Simulation summary

According to r2SCAN+rVV10, H<sub>2</sub>CoO<sub>2</sub> (P-3m1) (remark: other calculations of this phase find no net moment) has a net moment of 3.0 μB/formula unit.